compound & symmetry & functional & unit cell volume (Z = 2) [Å³] \\
\hline
Mg₄W₃TeO₁₆ & C2 & HSE06 & 525.6 \\